Simulation summary

With r2SCAN, we obtain for tetragonal intermetallic Sc4ZrNi5 (P4/mmm, #123) a ρλ along the worst axis of 10.0 ×10⁻¹⁶ Ω m². Calculations on the tetragonal strontium rhodium fluoride SrRh2F11 (110) surface (I4/mcm, #140) (terminated by 4 F, with Rh2F4 beneath) with r2SCAN yield a work function Φ of 8.89 eV. With PBEsol+DMFT, we obtain for cubic magnesium chromium telluride MgCr5Te8 (F-43m, #216) a largest lasting magnetic moment of any d shell in the paramagnetic regime of 4.491 μB and a max. d-shell μ_inst of 4.558 μB. With r²SCAN+rVV10, we obtain for triclinic C6H10O3 (P-1, #2) a convex hull distance ΔE_hull of 134 meV atom⁻¹, an E_coh per atom of 4.55 eV/atom and a density ρ of 1.41 g/cc.